DFT results

When Ba2AgGe2Si (Fmmm) is calculated with r2SCAN meta-GGA, the colour parameter L* is 72, the CIE a* is -3, the b* value is 4 and the metric chroma C*ab is 5.
We ran r2SCAN meta-GGA on a (321)-oriented surface of Fe₇Co (Im3̄m, no. 229) and found that its surface energy is 2.70 J/m^2.
When LaRe₄GeSi (Amm2, no. 38) is calculated with r2SCAN meta-GGA, the ρλ along the worst axis is 52.4 ×10⁻¹⁶ Ω m².
We ran r2SCAN meta-GGA on KRhHfS₃ (P2₁/m, no. 11) and found that its 400–700 nm absorption cross section per volume of a sphere in water in the small-particle limit is 7.5 μm²/μm³ and its 700–1350 nm absorption cross section per volume of a sphere in water in the small-particle limit is 9.0 μm²/μm³.
We ran r2SCAN+rVV10 with HSE06 band edges on WSeS on SnSe2 and found that its conduction band step from SnSe₂ to WSeS is 1.05 eV.
When alpha-yttrium fluorosulfide (P4/nmm, no. 129) is calculated with r2SCAN meta-GGA, the Fröhlich coupling constant α for electrons is 1.42, the electron-polaron binding energy Eb is 67 meV, the electron polaron mass is 0.54 m₀, the valence-band Fröhlich constant is 1.95, the polaronic binding energy of a hole is 94 meV and the polaron-renormalized hole effective mass is 1.1 m₀.
When Zn₅Ag (P4/mmm, no. 123) is calculated with r2SCAN meta-GGA, the density is 8.183 g/cm3, the mean nearest-neighbour (NN) spacing is 2.710 angstrom, the unit-cell edge length a is 2.759 angstrom, the unit-cell parameter c is 11.59 angstrom and the avg. NN distance at the Zn site (12 neighbors) is 2.740 angstrom.
We ran r2SCAN meta-GGA on CuGa₅ (Cmmm, no. 65) and found that its ρλ along the worst axis is 10.6 ×10⁻¹⁶ Ω m².
When holes in GaPO3S (P1) is calculated with r2SCAN + SOC, the 600 K Seebeck coefficient when doped to 1e+18 carriers per cubic centimeter is 785 uV/K, the 600 K Seebeck coefficient when doped to 1e+19 carriers per cubic centimeter is 586 uV/K, the 600 K Seebeck coefficient when doped to 1e+20 carriers per cubic centimeter is 388 uV/K and the 600 K Seebeck coefficient when doped to 1e+21 carriers per cubic centimeter is 192 uV/K.
We ran r2SCAN+rVV10 on LiGeTe₂ (P1̄, no. 2) and found that its K/G is 1.60, its longitudinal sound velocity is 2.88 km s⁻¹, its vt is 1.68 km s⁻¹, its Debye sound velocity vD is 1.86 km s⁻¹, its θD is 182 K and its theoretical minimum κL is 0.37 W/(m K).
When Na₂LaAcSe₄ (P2/m, no. 10) is calculated with r2SCAN+rVV10, the E_above_hull is 3 meV atom⁻¹, the E_coh per atom is 4.65 eV per atom, the density is 5.21 g/cm3 and the energy of formation including the spin-orbit interaction is -2.002 eV per atom.
When cesium antimony bromide (Cs₃Sb₂Br₉) (P3̄m1, no. 164) is calculated with diffusion Monte Carlo on cohesion (with LDA's fixed nodes, against r2SCAN+rVV10), the cohesive energy correction ΔE_coh from diffusion quantum Monte Carlo is -0.07 eV per atom.
We ran r2SCAN meta-GGA on zinc sulfate (ZnSO₄) (Cmcm, no. 63) and found that its average Bader volume per Zn atom is 8.8 Å³, its average Bader volume per S atom is 3.5 Å³ and its average Bader volume per O atom is 13.6 Å³.
We ran r2SCAN meta-GGA on Sc₂HfAl₉ (P4/mmm, no. 123) and found that its scandium 3d density of states at the Fermi energy per eV per scandium atom is 0.45, its hafnium 5d density of states at the Fermi energy per eV per hafnium atom is 0.55 and its aluminum 3p density of states at the Fermi energy per eV per aluminum atom is 0.16.
When Hf₂FeB₂ (Cmmm, no. 65) is calculated with r2SCAN meta-GGA, the EFG tensor eigenvalue Vzz for Hf is -5.68 ×10²¹ V/m², the ηQ(Hf) is 0.01, the magnitude of CQ(Hf) is 463 MHz, the highest-frequency Hf NQR line is 99.2 MHz, the EFG tensor eigenvalue Vzz for Fe is 1.37 ×10²¹ V/m² and the ηQ(Fe) is 0.01.
We ran r2SCAN meta-GGA on Sr₂Al₂Si₃ (C2/m, no. 12) and found that its real part of the relative permittivity at 633 nm is 14 and its imaginary part of the dielectric constant at a wavelength of 633 nm is 12.
When Pd₄Ge (P1̄, no. 2) is calculated with r2SCAN meta-GGA, the EFG tensor eigenvalue Vzz for Ge is 5.43 ×10²¹ V/m², the ηQ(Ge) is 0.39, the magnitude of CQ(Ge) is 25.7 MHz and the highest-frequency Ge NQR line is 4.23 MHz.
We ran r2SCAN with HSE06's shift on a-(Al₂O₃)₀.₈(P₂O₅)₀.₂ (remark: a learned potential made the glass) and found that its calculated Tauc gap energy ET is 6.235 eV and its n at 633 nm is 1.601.
We ran r2SCAN+U and HSE06 on CoIrF₆ (R3̄, no. 148) and found that its frequency of the most intense IR-active phonon is 554 1/cm, its integrated IR intensity (strongest peak) is 1086 km/mol, its combined IR intensity of all vibrational modes is 2118 km/mol and its highest polar LO phonon frequency is 648 1/cm.
We ran r2SCAN meta-GGA on SrMgPtGa₂ (Imm2, no. 44) and found that its density of states at the Fermi energy including spin-orbit interaction is 0.54 per eV per atom.
We ran r2SCAN meta-GGA on Ti₅SnSi₂ (I4/mcm, no. 140) and found that its formation enthalpy is -0.65 eV per atom.
When YNbGe (I4/mmm, no. 139) is calculated with r2SCAN meta-GGA, the shear modulus μ is 49.2 GPa, the elastic modulus is 128 GPa, the lateral contraction ratio ν is 0.30, the density is 6.67 g/cm3, the incompressibility K is 105 GPa and the AU is 4.7.
When LaNiCu₂Al₄ (R3̄m, no. 166) is calculated with r2SCAN meta-GGA, the EFG tensor eigenvalue Vzz for La is 1.50 ×10²¹ V/m², the ηQ(La) is 0.00, the magnitude of CQ(La) is 7.46 MHz, the highest-frequency La NQR line is 1.60 MHz, the EFG tensor eigenvalue Vzz for Ni is -1.09 ×10²¹ V/m² and the ηQ(Ni) is 0.00.
When Pt₃CuZn₂ (P4/mmm, no. 123) is calculated with r2SCAN meta-GGA, the ⟨ε2^inter⟩ (800–2500 nm) is 18.
We ran r2SCAN+rVV10 on Pr2OCl3 (C2/m) and found that its CBM effective mass is 3.30 m₀.
We ran r2SCAN meta-GGA on TiNiRh₄Zn₂ (P4/mmm, no. 123) and found that its magnetic moment per atom is 0.28 μB per atom.
When tantalum digermanide (TaGe₂) (Fddd, no. 70) is calculated with DFT (PBEsol), the wavenumber of the lowest-lying optical phonon at the Brillouin zone centre (negative if imaginary) is 95.11 1/cm.
When Sr₂NpVO₆ (P2₁/c, no. 14) is calculated with r2SCAN+U, the magnetic moment per atom is 0.40 μB per atom.
We ran r2SCAN+rVV10 on Ba₂Sr₂Bi₂S (I4/mmm, no. 139) and found that its C11 is 82.1 GPa, its C12 is 8.1 GPa, its C13 is 11.7 GPa, its C33 is 75.2 GPa, its C44 is 13.7 GPa and its C66 is 17.6 GPa.
When the Mg(Al)-Si(Al) complex in theta-alumina is calculated with PBE0, the (+1/0) level relative to the valence band maximum is 0.55 eV and the (0/-2) level relative to the valence band maximum is 6.91 eV.
We ran r2SCAN meta-GGA on YScZn (P63/mmc) and found that its real part of the relative permittivity at 633 nm is -2.1 and its imaginary part of the dielectric constant at a wavelength of 633 nm is 9.3.
When Co2WSi3 (P-4m2) is calculated with HSE06 hybrid DFT, the calculated energy gap is 0.61 eV.